First-principles data

1. SnPd2 in P6_3/mmc: DFT-PBE cell volume V 103.4 Å³, number of formula units Z 2
2. Rh2As in P4/nmm: DFT (r2SCAN) cell volume V (Z = 2) 89.04 Å³
3. 2H-WSe2: rVV10 cell volume V (6 atoms) 128.3 Å³
4. AuYRb2Cl6 in Fm-3m: DFT-PBE cell volume V (Z = 4) 1244 Å³, volume per atom 31.10 Å³
5. TiPt2Ga in P63/mmc: hybrid DFT (HSE06) cell volume V 127.3 Å³, number of formula units Z 2, volume per atom 15.92 Å³
6. In2AgCdSr2 in Cm: HSE12s cell volume V (Z = 2) 349.3 Å³, volume per atom 29.11 Å³
7. HgCl2 in P-3m1: rev-vdW-DF2 (remark: doubtful: two programs disagree under rev-vdW-DF2) cell volume V 77.61 Å³, number of formula units Z 1
8. ZnVAs in C2: DFT-PBEsol cell volume V (Z = 6) 253.8 Å³
9. MoNb in Cmmm: r2SCAN-L cell volume V (Z = 2) 67.33 Å³
10. Co4SbTe3 in P63/mmc: DFT (r2SCAN) cell volume V 296.2 Å³, number of formula units Z 2
11. VZrO4 in I4_1/a: r2SCAN+U cell volume V 256.1 Å³, number of atoms in the cell 24
12. Pt4CoFe3 in C2/m: DFT-PBEsol cell volume V (16 atoms) 212.8 Å³, volume per atom 13.30 Å³
13. GaRbF3 in Fm-3m: DFT (r2SCAN) cell volume V (Z = 8) 668.0 Å³
14. Al4P2AsSb in Pmm2: PET-MAD-S 1.6 (machine-learned potential) cell volume V 185.4 Å³, number of formula units Z 1
15. AuLi2PS4 in C2: DFT (r2SCAN) cell volume V (Z = 2) 333.0 Å³
16. Pt4RuW5 in P4/mmm: DFT-PBEsol cell volume V 149.8 Å³, number of formula units Z 1
17. V2CrO7 in C2/m: DFT (r2SCAN) cell volume V (20 atoms) 267.8 Å³, volume per atom 13.39 Å³
18. Al3Cu3AgPt5 in P2/m: MACE-MPA-0 (machine-learned potential) cell volume V 171.3 Å³, number of atoms in the cell 12
19. Ga4IrBa in Pmma: DFT (r2SCAN) cell volume V (12 atoms) 254.8 Å³, volume per atom 21.23 Å³
20. Nb3NaO8 in Ibam: DFT (r2SCAN) cell volume V (48 atoms) 535.2 Å³
21. KScS2O8 in R3: PBE0 cell volume V (hexagonal axes) 523.1 Å³, number of atoms in the cell 36
22. GeSi2 in I-4m2: MACE-MPA-0 (machine-learned potential) cell volume V (12 atoms) 255.2 Å³, volume per atom 21.27 Å³
23. Cd2SeTe in P3m1: MS2 cell volume V (4 atoms) 125.2 Å³, volume per atom 31.30 Å³
24. NaGeN in P6_3mc: DFT (r2SCAN) cell volume V (Z = 2) 84.54 Å³